Simulation summary

C₃₆H₂₂F₁₀ (P1̄, #2) was studied in r2SCAN+rVV10, where its energy above the convex hull equals 292 meV per atom, its crystal binding energy relative to isolated atoms equals 5.23 eV/atom and its crystal density equals 1.60 g/cm^3.
Within r2SCAN+U, magnesium molybdenum oxide (MgMo₂O₄) (Fd3̄m, #227) is found to have an energy above the convex hull of 0.0 meV per atom and a crystal density of 5.49 g/cm^3.
C₁₆H₁₈N₄S₂ (P2₁/c, #14) was studied in r2SCAN+rVV10, where its energy above the convex hull equals 184 meV per atom, its crystal binding energy relative to isolated atoms equals 4.81 eV/atom and its crystal density equals 1.40 g/cm^3.
zinc cobalt oxide (ZnCo₂O₄) (Fd3̄m, #227) was studied in r2SCAN+U, where its energy above the convex hull equals 0.0 meV per atom and its crystal density equals 6.25 g/cm^3.
Within r2SCAN, cesium silver cadmium oxide (CsAgCdO₂) (Cmme, #67) is found to have an energy above the convex hull of 73 meV per atom, a crystal binding energy relative to isolated atoms of 3.01 eV/atom and a crystal density of 6.04 g/cm^3.
YInI6 (C2) was studied in r2SCAN+rVV10, where its energy above the convex hull equals 14 meV per atom, its crystal binding energy relative to isolated atoms equals 3.07 eV/atom, its crystal density equals 4.89 g/cm^3 and its ΔEf with SOC equals -1.091 eV/atom.
cesium uranium bromide (CsUBr₆) (R3̄m, #166) was studied in r2SCAN+U, where its energy above the convex hull equals 0.0 meV per atom and its crystal density equals 4.46 g/cm^3.
C₈H₇N₃O₄ (P1̄, #2) was studied in r2SCAN+rVV10, where its energy above the convex hull equals 257 meV per atom, its crystal binding energy relative to isolated atoms equals 5.06 eV/atom and its crystal density equals 1.71 g/cm^3.
Hg₂SiO₄ (Fddd, #70) was studied in r2SCAN+rVV10, where its energy above the convex hull equals 11 meV per atom, its crystal binding energy relative to isolated atoms equals 4.08 eV/atom, its crystal density equals 8.49 g/cm^3 and its ΔEf with SOC equals -1.550 eV/atom.
bismuth copper manganese oxide (Bi₂CuMnO₆) (C2, #5) was studied in r2SCAN+U, where its energy above the convex hull equals 71 meV per atom, its crystal density equals 8.76 g/cm^3 and its ΔEf with SOC equals -1.272 eV/atom.
SrBe₂Si₂O₇ (Pmn2₁, #31) was studied in r2SCAN, where its energy above the convex hull equals 0.0 meV per atom, its crystal binding energy relative to isolated atoms equals 6.35 eV/atom and its crystal density equals 3.56 g/cm^3.
orthorhombic TcF₆ was studied in r2SCAN+rVV10, where its energy above the convex hull equals 0.0 meV per atom, its crystal binding energy relative to isolated atoms equals 3.89 eV/atom and its crystal density equals 3.84 g/cm^3. In the lab, TcF6 (cubic, Im-3m) shows a density of 3 g/cm³ (298 K).
Within r2SCAN+rVV10, francium magnesium phosphide (FrMg₄P₃) (P4/mmm, #123) is found to have an energy above the convex hull of 0.0 meV per atom, a crystal density of 3.40 g/cm^3 and a ΔEf with SOC of -0.800 eV/atom.
Within r2SCAN+U, ZnCrP₂O₇ (P1̄, #2) is found to have an energy above the convex hull of 28 meV per atom and a crystal density of 3.96 g/cm^3.
Within r2SCAN+rVV10, C13H18N2O4 (P-1) is found to have an energy above the convex hull of 116 meV per atom, a crystal binding energy relative to isolated atoms of 4.76 eV/atom and a crystal density of 1.33 g/cm^3.
Within r2SCAN, lanthanum yttrium copper sulfide (La₂YCuS₅) (Pnma, #62) is found to have an energy above the convex hull of 0.0 meV per atom, a crystal binding energy relative to isolated atoms of 5.55 eV/atom and a crystal density of 4.89 g/cm^3.
cesium potassium silver oxide (CsK₂AgO) (P4/mmm, #123) was studied in r2SCAN+rVV10, where its energy above the convex hull equals 120 meV per atom, its crystal binding energy relative to isolated atoms equals 2.34 eV/atom and its crystal density equals 3.45 g/cm^3.
francium platinum telluride (Fr₂Pt₃Te₄) (Fmmm, #69) was studied in r2SCAN+rVV10, where its energy above the convex hull equals 3 meV per atom, its crystal density equals 8.40 g/cm^3 and its ΔEf with SOC equals -0.661 eV/atom.
Li₄MgSeO₆ (C2, #5) was studied in r2SCAN, where its energy above the convex hull equals 0.0 meV per atom, its crystal binding energy relative to isolated atoms equals 4.24 eV/atom and its crystal density equals 3.65 g/cm^3.
Within r2SCAN+U, MnB2O4 (C2/c) is found to have an energy above the convex hull of 27 meV per atom and a crystal density of 3.95 g/cm^3.
calcium gallium antimonide (Ca₃GaSb₃) (Cmce, #64) was studied in r2SCAN+rVV10, where its energy above the convex hull equals 16 meV per atom, its crystal binding energy relative to isolated atoms equals 3.56 eV/atom, its crystal density equals 4.41 g/cm^3 and its ΔEf with SOC equals -0.977 eV/atom.
Within r2SCAN+U, strontium copper chromium oxide (SrCuCr₂O₈) (P1̄, #2) is found to have an energy above the convex hull of 60 meV per atom and a crystal density of 4.24 g/cm^3.
Within r2SCAN, LiCuSe (Pnma) is found to have an energy above the convex hull of 29 meV per atom, a crystal binding energy relative to isolated atoms of 3.43 eV/atom and a crystal density of 5.30 g/cm^3.
Within r2SCAN, o-LiBH₄ is found to have an energy above the convex hull of 0.0 meV per atom, a crystal binding energy relative to isolated atoms of 3.23 eV/atom and a crystal density of 0.70 g/cm^3. Measurements on it find a density of 0.68 g/cm³.